r²SCAN+rVV10 predicts that Ba6PdSb2 in P-62m has a formation energy per atom of -0.81 eV/atom. r²SCAN+rVV10 gives a random alloy of ZnSn0.375Si0.625As2 in I-42d a mixing energy of 11.5 meV atom⁻¹, a regular-solution interaction parameter of 0.196 eV per shared site, a theoretical density of 5.10 g/cm3 and a volume expansion relative to Vegard's rule of 0.0 %. r2SCAN gives a (01-1)-oriented surface of Rb<sub>4</sub>SnO<sub>4</sub> in P-1 an E<sub>surf</sub> of 0.28 J/m². r²SCAN+rVV10 predicts that C5H5BO4 in P21/c has an energy above the ground-state hull of 308 meV atom⁻¹, an energy of cohesion of 5.20 eV/atom and a theoretical density of 1.66 g/cm3. r2SCAN predicts that RuCuZn3 in Cmcm has a formation energy per atom of -0.06 eV/atom. r2SCAN predicts that NbNiAs in Pnma has an optical reflectivity R at 450 nm of 50 %, an optical reflectivity R at 550 nm of 50 %, an optical reflectivity R at 633 nm of 51 % and an optical reflectivity R at 650 nm of 51 %. r2SCAN predicts that a (10-11)-oriented surface of K<sub>3</sub>Mn<sub>2</sub>O<sub>8</sub> in R-3m (K termination above K and O and, on the other side, K termination above O) has a mean specific surface energy of 0.29 J/m² and an azimuthally averaged mean surface stress (tensile > 0) of 0.1 N/m. HSE06 gives F<sub>Se</sub> in Cu<sub>2</sub>Al<sub>2</sub>SeS<sub>3</sub> in C2 a (+/−) CTL above the VBM of 2.06 eV and a (+/−) CTL below the CBM of 0.79 eV.